C15 ZrV2 by GGA-PBEsol -> unit cell volume (24 atoms) 382.1 Å³
CaMg3SiN4 (I4_1/a) by r2SCAN meta-GGA -> conventional cell volume (144 atoms) 1737 Å³